Crystal  Theory  Remark  n-type barrier height [eV]  p-type barrier height [eV]  measured
Ti5Si3 on top of Si(111), with Ge segregated at the interface  r2SCAN with HSE06 band edges  this method failed its lab check  0.34  0.78  -
Ti2Pd3 on top of Ge(110)  r2SCAN with HSE06 band edges  this method failed its lab check  0.54  0.11  -
trigonal ZrS2(0001) with an orthorhombic PdSi(111) overlayer  r2SCAN+rVV10 with HSE06 band edges  this method failed a lab check: a barrier's change between two metals on one substrate  0.287  1.38  -
WC on top of InGaP2(110)  r2SCAN with HSE06 band edges  this method failed a lab check: a barrier's change between two contacts on one III–V crystal; this method failed a lab check: a barrier's change between two nitrides or other such compounds on Si or Ge  0.730  1.00  -
cubic GaAs(100) with a fcc Al(100) overlayer, fit 2  r2SCAN+rVV10 with HSE06 band edges  this method failed a lab check: a barrier's change between two metals on one substrate  1.11  0.196  Al on GaAs: Schottky barrier for electrons 0.8 eV (n-type, typical value), Schottky barrier for holes 0.61 eV (single crystal, (100) face, p-type, I-V)
Pd3B on top of AlN(000-1)  r2SCAN with HSE06 band edges  this method failed its lab check  2.12  3.49  -
trigonal Si3N4(10-10) with a rhombohedral Ti2O3(01-12) overlayer  r2SCAN+rVV10 with HSE06 band edges  this method failed a lab check: a barrier's change between two metals on one substrate  3.64  2.50  -
In on top of c-BN(001)  r2SCAN with HSE06 band edges  this method failed its lab check  3.18  2.60  -
CaSn3 on top of ZnO(0001)  r2SCAN with HSE06 band edges  this method failed its lab check  -0.15  2.65  -
zircon-type ZrSiO4(110) with a cubic ScPt(110) overlayer  r2SCAN+rVV10 with HSE06 band edges  this method failed a lab check: a barrier's change between two metals on one substrate  1.60  4.89  -
half-Heusler VFeSb(110) with a hexagonal TaB2(0001) overlayer  r2SCAN+rVV10 with HSE06 band edges  this method failed a lab check: a barrier's change between two metals on one substrate  0.493  0.952  -
NiAl on 3C-SiC(110)  r2SCAN with HSE06 band edges  this method failed its lab check  0.71  1.51  NiAl on SiC (6H): Schottky barrier for holes 1.37 eV (p-type, I-V)